crystal  space group  system  method  remark  result
Rb2RuBr2F4  #2  -  r2SCAN meta-GGA  -  net magnetization 0.0 Bohr magnetons per atom
Pm-3m PrCd(100) on P63mc GaN(11-20)  -  -  r2SCAN+rVV10 with HSE06 band edges  this method failed a lab check: a barrier's change between two metals on one substrate; 4f levels left out  n-type Schottky barrier height 1.34 eV; p-type Schottky barrier height 1.86 eV
Au2AgCu2In  P3m1  -  DFT-LDA  -  density of states N(E) averaged over approximately EF ± 0.2 eV 0.292 states/eV per atom
CaMg2PBi(11-20) surface  #156  4.5 Å thick film  HISS  -  calculated band gap 2.0 eV
NaThS2  R-3m  (10-17) surface  r2SCAN+rVV10  -  surface energy γ 0.7 J/m2
YMoGe  Pnma  -  r2SCAN meta-GGA  -  L* 76; CIELAB a* -1; yellowness (b*) 3; C* value in CIELAB color space 3
Ag8AuF6  #147  -  r2SCAN meta-GGA  -  silver 4d occupation number per atom 9.8; centroid of the occupied Ag 4d PDOS (EF = 0) -2.97 eV; gold 5d occupation number per atom 9.9; centroid of the occupied Au 5d PDOS (EF = 0) -3.03 eV; fluorine 2p occupation number per atom 5.7; centroid of the occupied F 2p PDOS (EF = 0) -4.27 eV
CdPd5Zn2  #131  -  TM  doubtful: it includes the strain energy of another functional's geometry  ΔHf -0.4 eV atom⁻¹
FeNi4Ir  Cmmm  -  r2SCAN+SOC  -  magnetocrystalline anisotropy energy 0.23 meV per magnetic atom; magnetic hardness parameter 1.64; BH_max limit 251 kJ/m³; net spin magnetization 1.12 T
Mo2Si(112) surface  #140  -  r2SCAN meta-GGA  -  work function Φ 4.2 eV
Co3B7O13Br  #22  -  r2SCAN+U  -  cobalt 3d occupation number per atom 7.2; VBM-referenced center of mass of the occupied Co 3d partial DOS -2.48 eV; boron 2p occupation number per atom 1.1; VBM-referenced center of mass of the occupied B 2p partial DOS -6.05 eV; oxygen 2p occupation number per atom 5.0; VBM-referenced center of mass of the occupied O 2p partial DOS -3.88 eV
TiAuAl2  #123  -  r2SCAN meta-GGA  -  elastic stiffness C11 230 GPa; elastic stiffness C12 100 GPa; elastic stiffness C13 90.9 GPa; elastic stiffness C33 214 GPa; elastic stiffness C44 82.8 GPa; elastic stiffness C66 84.3 GPa
Mn2CoAl  #216  S in dilute solid solution  r2SCAN meta-GGA  it replaces Al  solution energy referenced to the solute chemical potential at saturation 3.06 eV; volume change -1.4 Å³ per solute atom; impurity magnetic moment 0.2 μB
Ni2Zn3Ge  #227  -  r2SCAN meta-GGA  -  plasma frequency 4.77 eV; rms Fermi velocity ⟨v_F²⟩^(1/2) 6.08 ×10⁵ m/s; product of resistivity and mean free path 13.6 ×10⁻¹⁶ Ω m²
Cu6Zn5Si  #65  -  r2SCAN meta-GGA  -  unscreened intraband plasma energy 7.82 eV; lowest principal unscreened plasma frequency 7.23 eV; ħω of the lowest plasmon 14.24 eV; Q_LSP (−ε′/ε″) at 633 nm 0.51; solar absorptance αs (opaque) 26 %; light transmittance τv of a 10 nm layer 27 %
Li3Pt2In3  #160  -  r2SCAN meta-GGA  -  platinum 5d occupation number per atom 9.1; centroid of the occupied Pt 5d PDOS (EF = 0) -3.34 eV; indium 5s occupation number per atom 1.2; centroid of the occupied In 5s PDOS (EF = 0) -6.14 eV; indium 5p occupation number per atom 2.4; centroid of the occupied In 5p PDOS (EF = 0) -3.27 eV
NaLiZnGeSe4  #7  -  DFT (PBEsol)  -  D_calc 3.984 g/cc; mean nearest-neighbor separation 2.445 angstrom; unit-cell edge length a 6.670 angstrom; lattice parameter b 7.019 angstrom; unit cell dimension c 10.88 angstrom; conventional unit-cell parameter β 127.6 degrees
ZnInGaSe2S2  #5  -  r2SCAN meta-GGA  signs depend on the cell's orientation  piezoelectric matrix element e34 (stress-charge form) 0.11 C/m2; piezoelectric matrix element e36 (stress-charge form) -0.08 C/m2
CaYCu2Ge2  #164  -  DFT (PBEsol)  -  ΔHf -0.6 eV atom⁻¹
LiYSe2  #160  -  HSE06 hybrid DFT  -  me* 0.63 m0
TaRe  #221  -  r2SCAN meta-GGA  -  volume per atom 16 A^3/atom
Ca4Mg  C2/m  -  r2SCAN meta-GGA  -  elastic stiffness C11 33.4 GPa; elastic stiffness C12 15.2 GPa; elastic stiffness C13 11.0 GPa; elastic stiffness C22 31.1 GPa; elastic stiffness C23 15.7 GPa; elastic stiffness C33 33.4 GPa
Sr2RhGa6  P-3m1  -  r2SCAN meta-GGA  -  electric field gradient (EFG) Vzz at gallium nuclei -7.85 ×10²¹ V/m²; gallium electric field gradient (EFG) asymmetry parameter 0.21; magnitude of e²qQ/h at the Ga site 32.5 MHz; highest NQR transition frequency for Ga 16.4 MHz
Dy4RhCd  #216  -  r2SCAN meta-GGA  -  G-modulus 29.3 GPa; elastic modulus (E) 76.1 GPa; Poisson ratio 0.30; D_calc 9.32 g/cc; bulk modulus −V(∂P/∂V) 63.5 GPa; elastic anisotropy (universal index) 0.00